| formula | space group | case | theory | RPBE energy relative to the lower-energy structure reported for its trial [meV/atom] |
|---|---|---|---|---|
| CuSe | P63mc | compare: structure | RPBE against the same structure relaxed again | 31 |